Computed values

When Ba4ZrTa2RuO12 [R-3m] is calculated with r2SCAN, the conventional cell volume (hexagonal axes) is 876.7 Å³ and the number of formula units Z is 3.

When Ca3BBiO3 [P63/mmc] is calculated with r2SCAN, the conventional cell volume is 297.6 Å³, the number of atoms in the cell is 16 and the volume per atom is 18.60 Å³.

When triclinic Ba4SnGe3O12 [P1, no. 1] is calculated with r2SCAN, the volume of the conventional unit cell is 347.9 Å³ and the number of formula units Z is 1.

When trigonal Ga3Al3N4As2 [P3m1, no. 156] is calculated with r2SCAN, the volume of the conventional unit cell is 169.8 Å³ and the number of formula units Z is 1.

When Rb2YH5 [I4mm] is calculated with PBEsol, the volume of the unit cell (16 atoms) is 503.6 Å³ and the volume per atom is 31.48 Å³.

We ran PET-MAD (a learned potential that was trained on r2SCAN), at its own relaxed structure and not DFT's on cubic YAg [Pm-3m, no. 221] and found that its unit cell volume is 47.94 Å³ and its number of atoms in the cell is 2.

We ran vdW-DF-cx on tetragonal Sr2NiH4 [I4/mmm, no. 139] and found that its volume of the unit cell (14 atoms) is 192.8 Å³ and its volume per atom is 13.77 Å³.

We ran SevenNet-0 (machine-learned potential) on orthorhombic SnHg3S4 [Fmm2, no. 42] and found that its unit cell volume is 915.0 Å³ and its number of atoms in the cell is 32.

When AgMnTiS4 [Imma] is calculated with r2SCAN, the cell volume V (Z = 4) is 545.7 Å³.

When MgTe [Fm-3m] is calculated with r2SCAN+rVV10, the unit cell volume (Z = 4) is 208.0 Å³.

We ran rVV10 on SrPb2I2Br4 [Pm] and found that its volume of the conventional unit cell is 691.4 Å³ and its number of atoms in the cell is 18.

We ran r2SCAN on Li3In [Fm-3m] and found that its unit cell volume (16 atoms) is 294.2 Å³.

When alpha-AlF3 [R-3c] is calculated with SevenNet-0 (machine-learned potential), the volume of the conventional unit cell (hexagonal axes) is 278.1 Å³ and the number of formula units Z is 6.

We ran PET-OMat-S (machine-learned potential) on rhombohedral Pd2AgB [R3m, no. 160] and found that its volume of the conventional unit cell (hexagonal axes, 12 atoms) is 173.2 Å³ and its volume per atom is 14.43 Å³.

When tetragonal MoPd4 [I4/m, no. 87] is calculated with LDA, the unit cell volume (10 atoms) is 142.1 Å³ and the volume per atom is 14.21 Å³.

We ran PBEsol on rhombohedral In5Sn [R32, no. 155] and found that its cell volume V (hexagonal axes, Z = 3) is 464.9 Å³.